Calculated properties

Crystal  Space group  System  Theory  Result
Ga2 Ge1 O5  Cmcm  -  r2SCAN  median of the energy distribution of optical transitions 10.81 eV
Bi1 Nb1 O6 Sr2  R3  -  PBEsol  median of the energy distribution of optical transitions 6.122 eV
wurtzite gallium arsenide  P63mc  +5.4% shear, axes [0001] and [1-100]  r2SCAN  median of the energy distribution of optical transitions 4.125 eV; total energy per atom referenced to zero strain 7.864 meV atom⁻¹; σ_shear 2.053 GPa
trirutile zinc tantalate  -  biaxial ε∥ = +1.5%, (100) plane  r2SCAN  median of the energy distribution of optical transitions 7.097 eV; total energy per atom referenced to zero strain 4.518 meV atom⁻¹; average in-plane stress (tensile positive) 4.365 GPa
Ag1 Ga2 P1 Se2  I-4m2  -  HSE06+BSE  median of the energy distribution of optical transitions 4.433 eV
Nb2O5  Pnma  -  PBEsol  median of the energy distribution of optical transitions 6.871 eV
Ba2 Bi1 O6 Ta1  R-3  at a pressure of 2 GPa  r2SCAN  median of the energy distribution of optical transitions 7.211 eV
Na2 S3 Sb2 Se1  Pm  -  LAK  median of the energy distribution of optical transitions 4.238 eV
C4 Cu2 K1 Rb1  P-4m2  1:1 superlattice  PBE0-1/3  median of the energy distribution of optical transitions 8.242 eV
HfZrGe2O8  P-42m  -  TASK  median of the energy distribution of optical transitions 10.09 eV
ordered Sc0.25Al0.75N  Amm2  ordered C2 structure  M06-HF  median of the energy distribution of optical transitions 14.66 eV
ordered Sn0.5Si0.5O2  I41/a  -  MGGAC  median of the energy distribution of optical transitions 11.82 eV
InGa3AsSb3  Amm2  -  r2SCAN+D3(BJ)  median of the energy distribution of optical transitions 3.352 eV
strontium zirconate  Pmc21  -  TASK  median of the energy distribution of optical transitions 10.34 eV
Ag2 Cl3 Li1  Fmmm  -  DD-RSH-CAM  median of the energy distribution of optical transitions 11.41 eV
Al1 K1 S1 Se1  C2  -  AM05  median of the energy distribution of optical transitions 6.614 eV
antimony trisulfide  Fddd  -  r2SCAN  median of the energy distribution of optical transitions 2.562 eV